Computed values

monoclinic Mo<sub>2</sub>V<sub>6</sub>Ta (C2/m) by r²SCAN => hull distance 57 meV/atom, atomisation energy per atom 5.31 eV per atom, electronic density of states at the Fermi level N(E<sub>F</sub>) 1.18 per eV per atom, bare Sommerfeld coefficient 25.02 mJ/(mol K²), calculated density 8.72 g/cm^3, formation enthalpy with spin-orbit coupling -0.061 eV per atom